r²SCAN run on tetragonal YAgGa₂Al (I4̄m2) finished: interband ε2 (0.5 eV) = 17, interband ε2 (0.75 eV) = 42, interband ε2 (1 eV) = 34, interband ε2 (1.25 eV) = 25, interband ε2 (1.5 eV) = 25, interband ε2 (2 eV) = 21
r2SCAN+rVV10 run on orthorhombic Y₅Sb₄S (Immm) finished: interband ε2 (0.5 eV) = 5.6, interband ε2 (0.75 eV) = 2.5, interband ε2 (1 eV) = 3.1, interband ε2 (1.25 eV) = 5.9, interband ε2 (1.5 eV) = 7.1, interband ε2 (2 eV) = 10
r²SCAN run on cubic NbMoZn₄ (F4̄3m) finished: interband ε2 (3 eV) = 19, interband ε2 (5 eV) = 6.8
r²SCAN run on cubic ZrPd₇ (Fm3̄m) finished: interband ε2 (3 eV) = 13, interband ε2 (5 eV) = 7.8
r²SCAN run on orthorhombic Ta₂Ru₅P (Pbam) finished: interband ε2 (3 eV) = 33, interband ε2 (5 eV) = 18
r²SCAN run on Co3Sn2Se2 (R-3m) finished: interband ε2 (0.5 eV) = 22, interband ε2 (0.75 eV) = 21, interband ε2 (1 eV) = 20, interband ε2 (1.25 eV) = 20, interband ε2 (1.5 eV) = 20, interband ε2 (2 eV) = 16
r²SCAN run on trigonal LiCaPt₂Si₂ (P3̄m1) finished: interband ε2 (0.5 eV) = 17, interband ε2 (0.75 eV) = 25, interband ε2 (1 eV) = 16, interband ε2 (1.25 eV) = 13, interband ε2 (1.5 eV) = 11, interband ε2 (2 eV) = 9.4
r²SCAN run on hexagonal Sc₆MnIn₂ (P6̄2m) finished: interband ε2 (3 eV) = 11, interband ε2 (5 eV) = 5.4
r²SCAN run on tetragonal SrRhPF (P4/nmm) finished: interband ε2 (0.5 eV) = 6.9, interband ε2 (0.75 eV) = 6.8, interband ε2 (1 eV) = 7.4, interband ε2 (1.25 eV) = 3.2, interband ε2 (1.5 eV) = 1.8, interband ε2 (2 eV) = 4.0
r²SCAN run on Ca5Ni2Sb (I4/mcm) finished: interband ε2 (0.5 eV) = 34, interband ε2 (0.75 eV) = 31, interband ε2 (1 eV) = 24, interband ε2 (1.25 eV) = 15, interband ε2 (1.5 eV) = 11, interband ε2 (2 eV) = 12
r²SCAN run on monoclinic SrPtAl₁₁ (C2/m) finished: interband ε2 (0.5 eV) = 146, interband ε2 (0.75 eV) = 100, interband ε2 (1 eV) = 73, interband ε2 (1.25 eV) = 58, interband ε2 (1.5 eV) = 47, interband ε2 (2 eV) = 29
r²SCAN run on orthorhombic SrZnP (Pnma) finished: interband ε2 (3 eV) = 11, interband ε2 (5 eV) = 7.4
r²SCAN run on cubic V₆MnGe (Pm3̄) finished: interband ε2 (3 eV) = 20, interband ε2 (5 eV) = 11
r²SCAN run on orthorhombic SrAu₅Ga₂ (Immm) finished: interband ε2 (0.5 eV) = 70, interband ε2 (0.75 eV) = 51, interband ε2 (1 eV) = 37, interband ε2 (1.25 eV) = 32, interband ε2 (1.5 eV) = 26, interband ε2 (2 eV) = 17
r2SCAN+rVV10 run on monoclinic BaPdAuBi₂ (P2₁/m) finished: interband ε2 (3 eV) = 9.4, interband ε2 (5 eV) = 7.6
r²SCAN run on cubic ErBe₁₃ (Fm3̄c) finished: interband ε2 (0.5 eV) = 55, interband ε2 (0.75 eV) = 19, interband ε2 (1 eV) = 13, interband ε2 (1.25 eV) = 15, interband ε2 (1.5 eV) = 14, interband ε2 (2 eV) = 17